Calculated properties

Q: What does MACE-MPA-0 (machine-learned potential) give for Hf<sub>3</sub>NbCN<sub>2</sub> [I4mm, tetragonal] (remark: without LO-TO splitting)?
A: The ω<sub>max</sub>(Γ) is 544 cm-1.

Task: estimate the SevenNet-0 (machine-learned potential) result for BAl<sub>2</sub>N<sub>2</sub>As [P3m1, trigonal] (remark: without LO-TO splitting).
Answer: ω<sub>max</sub>(Γ) 903 cm-1

Q: What does DFT-r2SCAN give for KCuO [I4/mmm, tetragonal] (remark: without LO-TO splitting)?
A: The ω<sub>max</sub>(Γ) is 608 cm-1.

Task: estimate the DFT-PBEsol result for Hg<sub>4</sub>ZnS<sub>4</sub>Te [Imm2, orthorhombic] (remark: without LO-TO splitting).
Answer: ω<sub>max</sub>(Γ) 273 cm-1